Simulation summary

According to r2SCAN, Ru₅Al₄Ge in P4/mmm, no. 123 has a L* of 59, a CIELAB yellow-blue coordinate b* of -15 and a C* value in CIELAB color space of 15.
According to r2SCAN, Y₆As₂P₃S in C2/m, no. 12 has a L* of 64, an a* (CIELAB colour) of 0.00, a CIELAB yellow-blue coordinate b* of 0.00 and a C* value in CIELAB color space of 0.00.